F₅HOP₂ [P2₁/m, no. 11] was studied in r2SCAN+D4, where its ρ_calc equals 2.17 g/cm3.
Within r2SCAN, 9R-CsF₃Ni is found to have a ρ_calc of 5.11 g/cm3 and a cohesive energy Ec of 4.19 eV/atom.
Cu₂O₃Sr [Cmmm, no. 65] was studied in r2SCAN, where its ρ_calc equals 5.51 g/cm3, its energy relative to competing phases equals 0 meV/atom and its cohesive energy Ec equals 4.56 eV/atom.
Within r2SCAN, NaIrS2 [R-3m] is found to have a ρ_calc of 6.53 g/cm3, an energy relative to competing phases of 16 meV/atom and a cohesive energy Ec of 4.38 eV/atom.